* KPu2F8 (C2/m): DFT-r2SCAN distance to the convex hull 0.0 meV/atom, cohesive energy E_c 5.22 eV per atom, crystallographic density D_x 6.80 g/cc, formation energy with SOC -3.917 eV per atom
* LuBiO3 (Pnma): DFT-r2SCAN distance to the convex hull 36 meV/atom, cohesive energy E_c 5.56 eV per atom, crystallographic density D_x 9.96 g/cc, formation energy with SOC -2.445 eV per atom
* Ca3Sn2S7 (Pbam): DFT-r2SCAN distance to the convex hull 78 meV/atom, cohesive energy E_c 4.19 eV per atom, crystallographic density D_x 3.55 g/cc, formation energy with SOC -1.396 eV per atom
* BaPu2F8 (P-1): DFT-r2SCAN distance to the convex hull 29 meV/atom, cohesive energy E_c 5.58 eV per atom, crystallographic density D_x 7.60 g/cc, formation energy with SOC -4.131 eV per atom
* NaAgTeSe3 (P21/m): r²SCAN+rVV10 distance to the convex hull 64 meV/atom, cohesive energy E_c 2.84 eV per atom, crystallographic density D_x 5.27 g/cc, formation energy with SOC -0.347 eV per atom
* K2AgAuCl6 (C2/m): r²SCAN+rVV10 distance to the convex hull 7 meV/atom, cohesive energy E_c 2.95 eV per atom, crystallographic density D_x 3.71 g/cc, formation energy with SOC -1.287 eV per atom
* ZrWO4 (I41/amd): r²SCAN+U distance to the convex hull 42 meV/atom, crystallographic density D_x 8.87 g/cc
* ZrOS (P213): DFT-r2SCAN distance to the convex hull 0.0 meV/atom, cohesive energy E_c 6.63 eV per atom, crystallographic density D_x 4.94 g/cc; vs experimental value: density = 4.87 g/cm³ (cubic)